NaMg7Hg23BS32 [Cm, no. 8] was studied in HSEsol, where its unit cell volume (128 atoms) equals 3062 Å³.
Within DFT (LDA), TiIrRuSn [I-4m2, no. 119] is found to have a unit cell volume of 121.5 Å³ and a number of atoms in the cell of 8.
Within DFT (LDA), RbK2ReO4 [I-4, no. 82] is found to have a unit cell volume (16 atoms) of 286.7 Å³ and a volume per atom of 17.92 Å³.
Ba2AgAu4Sb3 [P-4m2, no. 115] was studied in MACE-MPA-0 (machine-learned potential), where its unit cell volume equals 268.2 Å³ and its number of atoms in the cell equals 10.
Y10Sn3Sb3 [P-62m, no. 189] was studied in DFT-r2SCAN, where its unit cell volume equals 450.1 Å³ and its number of atoms in the cell equals 16.
germanium(IV) fluoride [C2/c, no. 15] was studied in rVV10, where its unit cell volume (20 atoms) equals 285.5 Å³.
Within DFT-r2SCAN, K3W5O15 [P4/mbm, no. 127] is found to have a unit cell volume of 587.0 Å³, a number of atoms in the cell of 46 and a volume per atom of 12.76 Å³.
IrAu5 [C2/m, no. 12] was studied in N12, where its unit cell volume (Z = 2) equals 201.3 Å³ and its volume per atom equals 16.77 Å³.
LuBiO4 [C2/c, no. 15] was studied in DFT-HSE06, where its unit cell volume (24 atoms) equals 304.9 Å³.
Cu3Au-type PdAu3 was studied in r2SCAN+D3, where its unit cell volume equals 66.04 Å³ and its number of atoms in the cell equals 4.
SmMg2Si2 [P4/mmm, no. 123] was studied in DFT-r2SCAN, where its unit cell volume (Z = 1) equals 103.0 Å³.
Within DFT-r2SCAN, Sr3Sc2HfO9 [P-3m1] is found to have a unit cell volume (15 atoms) of 208.8 Å³.
Within r2SCAN+rVV10, CsSb2S4 [P-1, no. 2] is found to have a unit cell volume of 394.0 Å³, a number of formula units Z of 2 and a volume per atom of 28.14 Å³.
Within r2SCAN+D3(BJ), tantalum(IV) selenide [P-6m2, no. 187] is found to have a unit cell volume of 265.0 Å³ and a number of atoms in the cell of 12.
VTc [Pm-3m] was studied in DFT-r2SCAN, where its unit cell volume equals 27.16 Å³ and its number of atoms in the cell equals 2.
Hf3Ti2N5 [C2/m, no. 12] was studied in DFT-PBE, where its unit cell volume equals 220.0 Å³ and its number of atoms in the cell equals 20.
Within MACE-MPA-0 (machine-learned potential), Ca2WTeO8 [I-4] is found to have a unit cell volume of 329.5 Å³ and a number of formula units Z of 2.
Within DFT-HSE06, reidite (ZrSiO4) [I41/a] is found to have a unit cell volume of 234.5 Å³ and a number of formula units Z of 4.
Within DFT-PBEsol, Pt5Pd [P4/mmm, no. 123] is found to have a unit cell volume (Z = 1) of 89.59 Å³.
Within r2SCAN+rVV10, Ba6RhI3Br2 [C2/m, no. 12] is found to have a unit cell volume of 962.9 Å³ and a number of formula units Z of 2.
Ba5BiO7 [C2/m, no. 12] was studied in r2SCAN+rVV10, where its unit cell volume (Z = 4) equals 1063 Å³.
Within DFT-r2SCAN, Ba3ReN4F [I4/mcm] is found to have a unit cell volume (Z = 4) of 657.0 Å³ and a volume per atom of 18.25 Å³.
Ta3C2As [P63/mmc, no. 194] was studied in DFT-HSE06, where its unit cell volume (Z = 2) equals 154.9 Å³.
Pt6Cu2Zn [Fmmm, no. 69] was studied in HISS, where its unit cell volume equals 509.5 Å³ and its number of formula units Z equals 4.
Lu2YPt [Pnma, no. 62] was studied in DFT-r2SCAN, where its unit cell volume (16 atoms) equals 418.1 Å³.
HfSnN2F2 [P-4m2, no. 115] was studied in SevenNet-l3i5 (machine-learned potential), where its unit cell volume (6 atoms) equals 72.03 Å³.
Ca3BiClBr2 [P4/mmm] was studied in optB88-vdW, where its unit cell volume (7 atoms) equals 225.6 Å³ and its volume per atom equals 32.23 Å³.
Ba2Ga3Al4Ge [P-4m2] was studied in DFT-PBEsol, where its unit cell volume equals 221.0 Å³, its number of formula units Z equals 1 and its volume per atom equals 22.10 Å³.
ZrTiS4Br3Cl [P1, no. 1] was studied in HSE06+D3(BJ), where its unit cell volume equals 234.5 Å³ and its number of atoms in the cell equals 10.
Within DFT-PBEsol, KCdYF6 [P312, no. 149] is found to have a unit cell volume of 166.2 Å³ and a number of formula units Z of 1.
Within PET-MAD-S 1.6+D3(BJ) (machine-learned potential), Mg3Hg2STe4 [Cm] is found to have a unit cell volume of 635.6 Å³, a number of formula units Z of 2 and a volume per atom of 31.78 Å³.
CrCm6Si2S14 [P3] was studied in DFT-r2SCAN, where its unit cell volume (23 atoms) equals 497.9 Å³.